As measured, MnSiO3 (rhodonite, P-1) has a formation enthalpy of -1319 kJ/mol (298.15 K).
Q: What does r²SCAN+U give for pyroxmangite (MnSiO3)?
A: The formation energy per atom is -2.71 eV atom⁻¹.